Computed values

According to r2SCAN, LiCrUSe4 in Imma has a Fermi-level DOS projected onto Cr 3d orbitals (per eV per Cr atom) of 0.016, a Fermi-level DOS projected onto U 6d orbitals (per eV per U atom) of 0.002, a Fermi-level DOS projected onto U 5f orbitals (per eV per U atom) of 0.15 and a Fermi-level DOS projected onto Se 4p orbitals (per eV per Se atom) of 0.011.